DFT results

HgSbO₂F (P2₁/m), constrained to the CdSbO₂F lattice / rVV10 / ⟨d_NN⟩: 2.116 Å / mean bond length between the Hg site and its 4 nearest neighbours: 2.296 Å
Ag₂PtCuAl₂ (C2) / r²SCAN / ⟨d_NN⟩: 2.616 Å / cell parameter a: 8.469 Å / cell parameter along the b axis: 5.316 Å / unit cell dimension c: 5.084 Å / lattice parameter β (conventional cell): 126.2 degrees / mean bond length between the Ag site and its 12 nearest neighbours: 2.964 Å
Rb2TaSBr5 (I4mm), on the lattice of Cs2TaSBr5 / HSE06 / ⟨d_NN⟩: 2.786 Å / mean bond length between the Rb site and its 12 nearest neighbours: 3.889 Å
InTaO₄ (Cmmm), sheared by +4.5% between the [010] and [100] axes / r²SCAN / ⟨d_NN⟩: 2.005 Å / min. In–1NN distance: 2.120 Å / longest In bond length in the first coordination shell: 2.227 Å
Ba₃Al₂Ge₄ (C2/m), (010) facet, film thickness 4.3 Å / GGA-PBEsol / ⟨d_NN⟩: 2.785 Å / separation of the film's two opposite outermost atomic planes: 3.178 Å / minimum interatomic distance: 2.527 Å
Na₂ScCrSe₄ (P2/m), up-up-down magnetic order / GGA-PBEsol / ⟨d_NN⟩: 2.675 Å
AuAgIn (I4mm), (110) facet, film thickness 9.0 Å / GGA-PBEsol / ⟨d_NN⟩: 2.818 Å / separation of the film's two opposite outermost atomic planes: 7.331 Å / minimum interatomic distance: 2.800 Å
stannite-type Cu₂HgGeS₄, sheared by +1.12% between the [001] and [110] axes / r²SCAN / ⟨d_NN⟩: 2.303 Å / min. S–1NN distance: 2.252 Å / longest S bond length in the first coordination shell: 2.573 Å
U2N2Te (I4/mmm), +5.4% shear strain between [100] and [001] / GGA-PBEsol / ⟨d_NN⟩: 2.428 Å / min. U–1NN distance: 2.223 Å / longest U bond length in the first coordination shell: 2.234 Å
Y₂ZnIn, (110)-oriented film, approximately 8 Å thick, with Al on the outermost In sites / GGA-PBEsol / ⟨d_NN⟩: 3.059 Å / distance between the outermost atomic planes: 5.121 Å / distance from a substituent to the closest unsubstituted atom of the slab: 3.111 Å
Zr₄GaSi (P4/mcc), (101) facet, film thickness 6.2 Å / r²SCAN / ⟨d_NN⟩: 2.750 Å / separation of the film's two opposite outermost atomic planes: 4.660 Å / minimum interatomic distance: 2.639 Å
BaIn2Ga (Amm2), (010) surface, 12.6 Å film / r²SCAN / ⟨d_NN⟩: 3.063 Å / separation of the film's two opposite outermost atomic planes: 10.85 Å / minimum interatomic distance: 2.618 Å
defect chalcopyrite MnGa₂Se₄, ↑↓↑↓ spin order / GGA-PBEsol / ⟨d_NN⟩: 2.433 Å
CoPd₃Ni₃ (Imm2), (110) facet, film thickness 10.6 Å / GGA-PBEsol / ⟨d_NN⟩: 2.471 Å / separation of the film's two opposite outermost atomic planes: 8.663 Å / minimum interatomic distance: 2.344 Å
TaB (Cmcm), (001) plane strained biaxially by +1.6%, remaining dimensions unchanged / r²SCAN / ⟨d_NN⟩: 2.152 Å / min. Ta–1NN distance: 2.416 Å / longest Ta bond length in the first coordination shell: 2.614 Å
BaPd₂GaSb (P4/nmm), (100) facet, film thickness 6.9 Å / GGA-PBEsol / ⟨d_NN⟩: 2.725 Å / separation of the film's two opposite outermost atomic planes: 4.921 Å / minimum interatomic distance: 2.482 Å
Cu₂CrS₄ (I4̄2m), 2D slab, 1L nanosheet / r2SCAN+rVV10 / ⟨d_NN⟩: 2.160 Å / distance between the outermost atomic planes: 2.556 Å / cell parameter a: 5.215 Å
Sr₄HfPbO₈ (P2/m), sheared by +4.5% between the [001] and [010] axes / r²SCAN / ⟨d_NN⟩: 2.236 Å / min. Sr–1NN distance: 2.471 Å / longest Sr bond length in the first coordination shell: 2.932 Å
LaPtAs (I41md), (110) surface, 8.9 Å film / r²SCAN / ⟨d_NN⟩: 2.650 Å / separation of the film's two opposite outermost atomic planes: 7.558 Å / minimum interatomic distance: 2.440 Å
InAsO₂ (R3̄m), constrained to the InScO₂ lattice / r²SCAN / ⟨d_NN⟩: 2.105 Å / mean bond length between the As site and its 2 nearest neighbours: 2.073 Å
Li2InSbSe4 (I-4m2), (100) surface, 13.9 Å film / r²SCAN / ⟨d_NN⟩: 2.697 Å / separation of the film's two opposite outermost atomic planes: 11.68 Å / minimum interatomic distance: 2.607 Å
Sr₅Si₄, (010)-oriented film, approximately 7 Å thick, with Ba on the outermost Sr sites / GGA-PBEsol / ⟨d_NN⟩: 2.844 Å / distance between the outermost atomic planes: 5.388 Å / distance from a substituent to the closest unsubstituted atom of the slab: 3.307 Å
K₄SiGeSb₄ (I222), constrained to the K₄SiGeAs₄ lattice / HSE06 / ⟨d_NN⟩: 2.872 Å / mean bond length between the Sb site and its 2 nearest neighbours: 2.574 Å
Pb₃O₄ (P2₁/c), constrained to the Sn₃O₄ lattice / rVV10 / ⟨d_NN⟩: 2.204 Å / average distance from the Pb site to the atoms in its nearest-neighbour shell: 2.228 Å